Within r2SCAN+U, WFe4Sr5O15 in C2/m is found to have a volume of 11.9 Å³/atom.
La2ZnIn3 in Fmmm was studied in DFT-r2SCAN, where its field gradient Vzz (Zn) equals 5.31 ×10²¹ V/m², its field gradient's asymmetry (Zn) equals 0.02, its quadrupole coupling size (Zn) equals 15.7 MHz and its highest NQR line (Zn) equals 4.70 MHz.
Within r2SCAN+rVV10 shifted to the HSE06 gap, C17H16ClCuN3O2 in P21 is found to have a refractive index at 589 nm (along b) of 1.62, a refractive index at 589 nm (at 33° from a) of 1.82 and a refractive index at 589 nm (at 33° from c) of 1.91.
Within r2SCAN+U, KVMoF6 in P312 is found to have a volume of 16.6 Å³/atom.
Within r2SCAN shifted to the HSE06 gap, Na4PuO4 in C2/m is found to have a calculated onset above band gap of 0.01 eV, an onset of direct absorption at 10 per μm of 5.21 eV, a direct absorption at 589 nm of 0.00 per μm and an efficiency of an ideal solar cell 0.5 μm thick by direct absorption of 9.4 %.
Holes in rock salt CdSe was studied in r2SCAN with spin–orbit coupling (remark: The undoped crystal's own electrons and holes change the coefficient by 10 μV/K or more up to 10²⁰ per cm³ at 300 K, up to 10²¹ at 600 K and up to 10²¹ at 900 K, and the second set's often at heavier doping and lower temperature too. Those values hang on the overlap, and on giving electrons and holes the same relaxation time. r2SCAN can close a real gap. HSE06 gives these bands a gap of 0.27 eV), where its highest power factor over relaxation time (300 K) equals 96 ×10¹⁰ W/(m K² s), its highest power factor over relaxation time (600 K) equals 170 ×10¹⁰ W/(m K² s) and its highest power factor over relaxation time (900 K) equals 190 ×10¹⁰ W/(m K² s).
Al6C3N2 in R-3m was studied in DFT-HSE06, where its calculated smallest direct gap equals 1.250 eV.
Within DFT-PBEsol, Mg4KAs3 in R-3m (remark: doubtful) is found to have a mean electronic relative permittivity of 7.959 and a long-wavelength refractive index (mean over directions) of 2.821.
TaNbFe6 in P4/mmm was studied in SevenNet-0 (machine-learned potential), where its volume equals 13.0 Å³/atom.
Within DFT-r2SCAN, Nb3S4 in P63/m is found to have a density of 4.95 g/cm³, an energy above competing phases of -21 meV/atom, a cohesive energy of 5.75 eV/atom and a states at Fermi level of 0.48 per eV per atom.
Within DFT-r2SCAN, Sc4CuIn3 in P4/mmm (remark: metallic, and in good metals electrons carry most of the heat) is found to have a bulk over shear modulus of 1.94, a longitudinal sound speed of 4.72 km/s, a transverse sound speed of 2.61 km/s, a mean sound speed of 2.91 km/s, a Debye temperature of 314 K and a minimum lattice thermal conductivity of 0.73 W/(m K).
A Mg–Ba defect pair (Mg_Hf–Ba_Hf) in m-HfO2 was studied in PBE0 (remark: the host may rearrange around Ba_Hf–Mg_Hf(-2)), where its metastable transition level above valence band (-2/-3) equals 3.04 eV.
KLiZrCl6 in P-31c was studied in r2SCAN with spin–orbit coupling, where its valence spin splitting equals 0.00 meV, its valence spin splitting coefficient α equals 0.00 eV Å, its conduction spin splitting equals 0.00 meV and its conduction spin splitting coefficient α equals 0.00 eV Å.
IrSc3Y3Te2 in P-62m was studied in DFT-r2SCAN, where its resistivity times mean free path along worst axis equals 58.3 ×10⁻¹⁶ Ω m² and its spin polarisation of current equals 24 %.
Within DFT-r2SCAN, a N–F defect pair (N_O–F_O) in rutile SnO2 is found to have a transition level above valence band (+1/0) of 1.07 eV.
Sr2ZnRhO6 in P21/c was studied in DFT-r2SCAN, where its largest spin moment within a sphere equals 1.24 μB and its best other order less best altermagnet equals -1.6 meV per magnetic atom.